Simulation summary

r2SCAN gives titanium monoboride [I4₁/amd] a unit cell volume of 168.9 Å³ and a number of formula units Z of 8. BLYP gives ReGaSi [P4/nmm] a cell volume V (Z = 2) of 88.38 Å³. PBEsol gives Tl₄Au₅Te₄ [P1̄] a unit cell volume of 361.5 Å³ and a number of formula units Z of 1. r2SCAN gives ZrIr₂Sn [Cmcm] a unit cell volume of 288.7 Å³, a number of formula units Z of 4 and a volume per atom of 18.04 Å³. SevenNet-l3i5 (machine-learned potential) predicts that HfWCSi [R3m] has a cell volume (hexagonal axes) of 171.9 Å³, a number of formula units Z of 3 and a volume per atom of 14.33 Å³. r2SCAN gives cadmium telluride [R3m] a unit-cell volume (hexagonal axes) of 846.5 Å³ and a number of formula units Z of 12. rev-vdW-DF2 gives ScGe₂GaTe₅ [P3m1] a volume of the unit cell (9 atoms) of 250.7 Å³. PET-OMAD-S (machine-learned potential) predicts that Zn₂AsBr [P4̄m2] has a unit cell volume of 97.24 Å³ and a number of formula units Z of 1. r2SCAN gives Cd₅ZnSSe₅ [Cm] a unit cell volume of 653.4 Å³ and a number of atoms in the cell of 24. r2SCAN predicts that IrRh₃ [Pm3̄m] has a cell volume (4 atoms) of 55.55 Å³. PBE predicts that Rb₂MnGaO₄ [I4̄] has a cell volume (Z = 2) of 266.2 Å³. HSE06 predicts that SrCa2As2P [Amm2] has a cell volume V (24 atoms) of 650.8 Å³ and a volume per atom of 27.12 Å³. PBEsol predicts that Ni5Zn2As [I4/mmm] has a unit-cell volume of 180.6 Å³ and a number of atoms in the cell of 16. r2SCAN gives ordered Sr₀.₅Ca₀.₅Ga₂H₂ [P3̄m1] a cell volume V of 149.5 Å³, a number of atoms in the cell of 10 and a volume per atom of 14.95 Å³. r2SCAN gives Ag₂ZrF₇ [C2/c] a cell volume V of 480.4 Å³, a number of atoms in the cell of 40 and a volume per atom of 12.01 Å³. MACE-MPA-0 (machine-learned potential) predicts that MnNi₃Cu₃ [I4mm] has a unit cell volume (Z = 2) of 165.2 Å³. SCAN predicts that Ca12Al14O33 [I-4] has a unit cell volume (Z = 2) of 1703 Å³. LAK gives YIrCoSi2 [I-4m2] a unit cell volume (Z = 2) of 157.5 Å³. PBEsol predicts that TaIr₃ [R3̄m] has a unit-cell volume (hexagonal axes, 36 atoms) of 527.2 Å³ and a volume per atom of 14.64 Å³. PBE predicts that MgZnO₂ [R3m] has a unit-cell volume (hexagonal axes) of 146.9 Å³ and a number of formula units Z of 3. LAK gives rock-salt aluminum arsenide [Fm3̄m] a conventional cell volume (8 atoms) of 147.4 Å³ and a volume per atom of 18.42 Å³. LDA gives Mo₃TiS₈ [P6̄m2] a conventional cell volume of 204.4 Å³ and a number of atoms in the cell of 12. r2SCAN gives Cu3AgGa2Al2Te8 [C2] a unit-cell volume of 900.6 Å³ and a number of formula units Z of 2. optPBE-vdW predicts that SrTl₂P₂ [P6₃/mmc] has a unit cell volume of 290.8 Å³ and a number of atoms in the cell of 10.